Calculated properties

crystal	symmetry	functional	remark	result
Ba₂LaRuO₆	C2/m	r2SCAN	other calculations of this phase find no net moment	net magnetic moment 3.00 μB/formula unit
RbBaPO4	Pnma	HSEsol	-	net moment per formula unit 0.00 μB